formula; space group; system; theory; remark; result
BaAu2Si2; I4/mmm; -; r2SCAN+SOC; -; density of states within about 0.2 eV of the Fermi level 0.366 states/eV per atom
monoclinic calcium gallate; -; oxygen monovacancy, Wyckoff 4e, fractional coordinates (0.03, 0.53, 0.82), defect formation energy minimized over allowed chemical potentials; r2SCAN with HSE06 band edges; further charges may be stable; formation energy with Fermi level in mid gap 0.21 eV
NiAuSn; F-43m; -; r2SCAN; -; energy of formation -0.09 eV per atom
TaNbVN3; Amm2; -; LDA; doubtful: it includes the strain energy of another functional's geometry; energy of formation -1.53 eV per atom
WGe2 (tungsten digermanide); Pnma; (102) face, top layer Ge, then Ge and Ge; r2SCAN; -; tensile surface stress averaged over directions 3.2 N/m
chalcopyrite magnesium germanium phosphide; -; germanium on the phosphorus site; r2SCAN with HSE06 band edges; -; "zero phonon line (electron capture at charge 0) 1.07 eV; relaxation energy (electron capture at charge 0) 0.25 eV; mean phonon energy (electron capture at charge 0) 31 meV; lower bound on the Huang Rhys factor (electron capture at charge 0) 7.9; classical barrier to nonradiative capture (electron capture at charge 0) 0.68 eV; emission peak if radiative (electron capture at charge 0) 0.82 eV"
HTB-iron trifluoride; -; absolute temperature 300 K; r2SCAN+U; -; "median free path (heat carriers) 7.3 nm; median speed (heat carriers) 2.5 km/s; median lifetime (heat carriers) 2.8 ps"
BaCa3Pt; P-1; -; r2SCAN+rVV10; -; "mean Bader basin volume (Ba) 42.4 Å³; mean Bader basin volume (Ca) 32.3 Å³; mean Bader basin volume (Pt) 62.1 Å³"